Ba6Sr2MgCa3 [Imm2] by SOGGA => unit cell volume 1153 Å³, number of formula units Z 2
MnCoNi2 [Pmmm] by PET-OMat-S (machine-learned potential) => unit cell volume 45.46 Å³, number of formula units Z 1
HfNiGeSi [Pm] by DFT-PBE => cell volume (8 atoms) 127.2 Å³
Ni2CuAg5Al2 [Pm] by EAM (force field) => unit-cell volume 154.8 Å³, number of formula units Z 1
LiInS2 [Pna21] by DFT-r2SCAN => cell volume V 366.4 Å³, number of atoms in the cell 16
Y2PtP2S [P4/nmm] by r2SCAN+rVV10 => cell volume 239.3 Å³, number of formula units Z 2
Hg8SeTe7 [Pmm2] by Stillinger-Weber (force field) => cell volume 527.4 Å³, number of formula units Z 1, volume per atom 32.96 Å³
NH4ReCl6 [C2/c] by r2SCAN+rVV10 => conventional cell volume (48 atoms) 807.4 Å³
NiAs-type TiSe by HISS => conventional cell volume (Z = 2) 65.99 Å³
In3Ga2BN6 [P3m1] by PET-OMAD-S (machine-learned potential) => cell volume V (Z = 1) 150.4 Å³
Ge2BiNbO6 [R3] by rVV10 => volume of the conventional unit cell (hexagonal axes, Z = 3) 483.9 Å³
Hg3SSe2 [Cmc21] by Stillinger-Weber (force field) => volume of the unit cell (24 atoms) 650.2 Å³
ordered HgSn0.5Si0.5P2 [C2] by DFT-PBEsol => cell volume V 365.7 Å³, number of atoms in the cell 16
Ga6S2OSe6 [Imm2] by DFT-r2SCAN => conventional cell volume 715.4 Å³, number of formula units Z 2, volume per atom 23.85 Å³
Sr2HfZrO6 [I4/m] by MACE-MPA-0 (machine-learned potential) => unit cell volume 283.6 Å³, number of formula units Z 2
ordered Ga0.5Al0.5N [Pna21] by DFT-r2SCAN => volume of the unit cell 174.2 Å³, number of atoms in the cell 16
InGaAl2O6 [R3m] by DFT-PBEsol => unit cell volume (hexagonal axes) 310.4 Å³, number of formula units Z 3, volume per atom 10.35 Å³
TiO2 [P-1] by DFT-r2SCAN => cell volume (Z = 10) 346.2 Å³
orthorhombic Cu3AsS4 by DFT-r2SCAN => volume of the unit cell 289.4 Å³, number of atoms in the cell 16
Ag2CuSnSe4 [I-4] by DFT-r2SCAN => volume of the unit cell 407.6 Å³, number of formula units Z 2
Rh2WO7 [Pmm2] by r2SCAN+rVV10 => unit-cell volume (10 atoms) 121.2 Å³
RbSeS4 [P-1] by r2SCAN+rVV10 => unit cell volume 334.9 Å³, number of atoms in the cell 12, volume per atom 27.91 Å³
AgRhO2 [R-3m] by DFT-PBEsol => cell volume V (hexagonal axes, Z = 3) 143.6 Å³
ordered ZrS0.5Se1.5 [P3m1] by DFT (LDA) => cell volume V 137.7 Å³, number of atoms in the cell 6